DFT results

crystal	symmetry	theory	remark	total spin moment [μB/formula unit]
Tl2Se5	No. 12	r2SCAN+rVV10	-	0.00
CsSrBi	No. 129	r2SCAN	-	0.00
Mn3Si	Fm-3m	r2SCAN	doubtful: the cells may be in different spin or electronic states, so their differences needn't come from the stated change	3.00
perovskite ScVO3	-	r2SCAN	the magnetic order is undecided	0.00
SrFe2Si2O8	No. 1	r2SCAN+U	-	0.00
CaLuCuZn3As4	P3m1	r2SCAN	-	0.00
Mn3PtNi2	No. 65	SCAN	not the ground state	13.59
CdSc(CO3)2	No. 148	r2SCAN	-	0.00
CaOsF6	No. 166	HSE06	another spin order may be lower	2.0
Nb3Al2C2	No. 187	r2SCAN	-	0.00
V2CdCl6	No. 12	HSE06	not the ground state	6.00
TbAl2Ge2	No. 164	HSE06	other calculations of this phase find no net moment	5.75
orthorhombic yttrium manganate	-	r2SCAN+U	-	4.0
BaOs2Ge2	No. 139	PBE	-	0.00
MnCrOF2	No. 2	r2SCAN+U	-	0.00
vanadium-gallium (V3Ga)	No. 225	r2SCAN	-	0.00